Calculated properties

1. NaNb3O8 in Pmmn: DFT (r2SCAN) ⟨q_Bader⟩(Na) 0.91 e, ⟨q_Bader⟩(Nb) 2.83 e, ⟨q_Bader⟩(O) -1.17 e
2. Ga2ZnAu6 in C2/m: DFT (r2SCAN) NN Au–Ga separation 2.54 angstrom, NN Au–Zn separation 2.58 angstrom
3. A-Nd2O3(0001) on top of zircon-type ZrSiO4(100), coincidence cell 2: r2SCAN+rVV10 W_sep 2.11 J/m2, minimum interfacial distance 1.99 angstrom, interfacial dipole -1.34 eV
4. BiBa4Te3 in Pm-3m: r2SCAN+rVV10 magnetic moment per atom 0.12 μB/atom
5. CuB2C8N8 in C2/m: r2SCAN+rVV10 m_h* (DOS) 16 m_0, effective density of states at the valence band edge at 300 K 1.7e+21 cm^-3, E(VB) − E(VB−1) in the spin channel of the valence-band maximum 1.23 eV, ΔE to VB top of opposite spin 0.69 eV
6. Yb2S3 in Pnma: DFT (r2SCAN) NN Yb–S separation 2.71 angstrom
7. alpha-B2O3 in P3121: DFT (r2SCAN) avg. Bader vol. (B) 1.4 Å³, avg. Bader vol. (O) 14.3 Å³
8. PaNS in Pnma: hybrid DFT (HSE06) calculated band gap 1.41 eV
9. MnYSi2 in P21/m: DFT (r2SCAN) elastic shear modulus 68.9 GPa, Young's modulus 168 GPa, transverse contraction ratio 0.22, density 4.77 g/cm^3, hydrostatic bulk modulus 98.4 GPa, A^U 0.32
10. Ni2TiO4 in Fd-3m: r2SCAN+U EFG asymmetry parameter η at the O site 0.00, unsigned quadrupole coupling constant (QCC) of O 1.17 MHz, position of the highest-frequency peak in the oxygen NQR spectrum 0.351 MHz
11. SnBiSbO6 in P-31c, Sb_Sn, at the allowed chemical potentials that minimize its formation energy: r2SCAN with HSE06 band edges defect formation energy at the valence band maximum (q = +1) -2.21 eV, defect formation energy at the valence band maximum (q = -1) 3.79 eV
12. FeCaC in P4/nmm: r2SCAN+rVV10 energy barrier for interlayer sliding 9.62 meV Å⁻², sliding energy barrier (higher value if there are two interlayer gaps) 9.62 meV Å⁻²
13. Al3Zn4PdLa2 in P-4m2: DFT (r2SCAN) unscreened Drude plasma frequency ħω_p 4.16 eV, minimum Drude plasma frequency over polarization directions 4.02 eV, lowest plasmon energy 12.74 eV, plasmonic figure of merit −ε′/ε″ at 633 nm 0.28, absorptance averaged over the solar spectrum in the opaque limit 38 %, daylight transmittance of a 10 nm film 24 %
14. Ti5Ge3 in P63/mcm: hybrid DFT (HSE06) magnetic moment per atom 0.00 μB/atom
15. Pd5NiFe6 in Immm: hybrid DFT (HSE06) calculated band gap 0.00 eV
16. GaAl2As3 in Cc, at 600 K: DFT (r2SCAN) phonon frequency below which 50% of the heat is carried 50 1/cm, phonon frequency below which 90% of the heat is carried 119 1/cm